rhombohedral aluminium carbide (R$\bar{3}$m), mobile electrons by HSE06 + spin-orbit coupling => Seebeck coefficient α for a doping density of 1e+18/cm³ at 600 K -612 μV/K, Seebeck coefficient α for a doping density of 1e+19/cm³ at 600 K -415 μV/K, Seebeck coefficient α for a doping density of 1e+20/cm³ at 600 K -228 μV/K, Seebeck coefficient α for a doping density of 1e+21/cm³ at 600 K -68 μV/K
Tl$_{5}$CmS$_{4}$ (C2/m) by r2SCAN+rVV10 => m$_{e}$* along b 0.28 m_0, electron effective mass in a direction tilted 16 degrees from the perpendicular to the ab plane 0.30 m_0, electron effective mass at 16° from the a axis 2.0 m_0
Cs$_{3}$CeSb$_{2}$Te$_{6}$ (C2/m) by r2SCAN+rVV10 shifted to the HSE06 gap => refractive index n for 589 nm light polarised normal to (001) 2.91, refractive index for 589 nm light polarised at an angle of 7° to the b-axis 3.34, refractive index at 589 nm for light polarized at 7° to a 3.35
Sr$_{3}$SeO$_{6}$ (P2$_{1}$/c), mobile electrons by HSE06 + spin-orbit coupling => Seebeck coefficient α for a doping density of 1e+18/cm³ at room temperature -506 μV/K, Seebeck coefficient α for a doping density of 1e+19/cm³ at room temperature -310 μV/K, Seebeck coefficient α for a doping density of 1e+20/cm³ at room temperature -143 μV/K, Seebeck coefficient α for a doping density of 1e+21/cm³ at room temperature -55 μV/K
Pt$_{7}$ZnBi$_{2}$P$_{2}$ (I4/mmm) by DFT-r2SCAN => d$_{NN}$(Pt–P) 2.29 Å, d$_{NN}$(Pt–Zn) 2.78 Å, d$_{NN}$(Pt–Bi) 2.82 Å
calcium hexaborate (P2$_{1}$/c) by DFT-r2SCAN => Ca phonon band center 208 1/cm, B phonon band center 903 1/cm, O phonon band center 584 1/cm
NbVGeC (P-3m1) by DFT-r2SCAN => modulus of rigidity 101 GPa, elastic modulus (E) 258 GPa
BaIn$_{2}$As$_{2}$ (P2/m) by r2SCAN + spin-orbit coupling (remark: The undoped crystal's own electrons and holes change the coefficient by 10 μV/K or more up to 10¹⁸ per cm³ at 600 K and up to 10¹⁹ at 900 K, and the second set's often at heavier doping and lower temperature too. Those values hang on the gap, and on giving electrons and holes the same relaxation time. r2SCAN usually makes a gap too narrow. HSE06 gives these bands a gap of 0.67 eV) => σ/τ (no doping, third principal direction, T = 300 K) 3.1e-05 ×10¹⁸ per Ω m s, σ/τ (no doping, third principal direction, T = 600 K) 0.0092 ×10¹⁸ per Ω m s, σ/τ (no doping, third principal direction, T = 900 K) 0.077 ×10¹⁸ per Ω m s
SnGeTe$_{2}$, two-dimensional structure, double layer, interlayer rotation 180°, Sn at the Ge top site by vdW-DF2 => density of electronic states g(E) within roughly 0.2 eV on either side of the Fermi level 0.217 states/eV per atom
PS (P2$_{1}$/c) by r2SCAN+rVV10 shifted to the HSE06 gap => n(0) 2.43, optical permittivity ε$_{opt}$ 5.88, optical constant n at 589 nm 2.56, zero-frequency electronic birefringence Δn(0) 0.287, refractive-index anisotropy at 589 nm 0.354, Abbe's number 14
BiTeO$_{4}$ (Cc), mobile electrons by r2SCAN + spin-orbit coupling => Seebeck coefficient α for a doping density of 1e+18/cm³ at 900 K -724 μV/K, Seebeck coefficient α for a doping density of 1e+19/cm³ at 900 K -526 μV/K, Seebeck coefficient α for a doping density of 1e+20/cm³ at 900 K -330 μV/K, Seebeck coefficient α for a doping density of 1e+21/cm³ at 900 K -144 μV/K
PdHf$_{3}$O$_{8}$ (Pnc2) by DFT-r2SCAN => formation energy -2.91 eV atom⁻¹
Ti5Ta (P-62m), +2.4% uniaxial strain along [0001], other dimensions held by DFT-PBEsol => density of electronic states g(E) within roughly 0.2 eV on either side of the Fermi level 1.519 states/eV per atom, energy relative to the unstrained structure 5.711 meV per atom, uniaxial stress σ (positive in tension) 4.928 GPa
Ca7SeCl12 (R-3) by r2SCAN+rVV10 => d$_{NN}$(Ca–Cl) 2.70 Å, d$_{NN}$(Ca–Se) 2.93 Å
MgInAlO4 (P4122) by DFT-r2SCAN => ab-plane hole mass 1.3 m_0, m$_{h}$* (∥ c) 22 m_0
Ti5Ni6Zn (Immm) by DFT-r2SCAN => imaginary part of the interband dielectric function at 3 eV 23, imaginary part of the interband dielectric function at 5 eV 8.4
Ca$_{2}$O$_{2}$BrCl$_{2}$ (C2/m) by optB86b-vdW (remark: doubtful: it includes the strain energy of another functional's geometry) => formation energy -2.07 eV atom⁻¹
GdMoO$_{4}$Br (P$\bar{1}$) by DFT-r2SCAN => electron effective mass m* 1.80 m_0
Ni$_{4}$TlPb$_{4}$Bi$_{8}$ (Pm), (100) surface, spin polarization neglected by DFT-r2SCAN => specific surface energy 0.16 J/m2
Bi3SiO7 (P63) by DFT-r2SCAN => d$_{NN}$(Si–O) 1.63 Å, d$_{NN}$(Bi–O) 2.14 Å
IST (I4/mmm) by r2SCAN+rVV10 => V/N 28.8 Å³/atom
Mg$_{2}$RhAl$_{4}$Ge$_{2}$ (I4/mmm) by DFT-r2SCAN => average partial charge on magnesium by Bader partitioning 1.60 e, average partial charge on rhodium by Bader partitioning -4.62 e, average partial charge on aluminum by Bader partitioning 1.69 e, average partial charge on germanium by Bader partitioning -2.66 e
Li$_{5}$OsO$_{5}$ (C2/m) by DFT-r2SCAN => average partial charge on lithium by Bader partitioning 0.89 e, average partial charge on osmium by Bader partitioning 2.33 e, average partial charge on oxygen by Bader partitioning -1.36 e
NiRu$_{2}$ (C2/c) by DFT-r2SCAN => formation energy 0.07 eV atom⁻¹